strontium rhodium platinum germanide (SrRhPtGe2) in P4/nmm was studied in DFT (r2SCAN), where its energy width ΔE of the hyperbolic window equals 0.00 eV and its absorptive part ε2 of the interband dielectric function averaged from 800 to 2500 nm equals 36. intermetallic Y2Zn7In in P-4m2 was studied in DFT (r2SCAN), where its energy width ΔE of the hyperbolic window equals 0.00 eV and its absorptive part ε2 of the interband dielectric function averaged from 800 to 2500 nm equals 28. intermetallic CaPd4Cu2 in I4/mmm was studied in DFT (r2SCAN), where its energy width ΔE of the hyperbolic window equals 0.00 eV and its absorptive part ε2 of the interband dielectric function averaged from 800 to 2500 nm equals 34. samarium nickel arsenide (SmNiAs) in P-6m2 was studied in DFT (r2SCAN), where its energy width ΔE of the hyperbolic window equals 0.00 eV and its absorptive part ε2 of the interband dielectric function averaged from 800 to 2500 nm equals 15.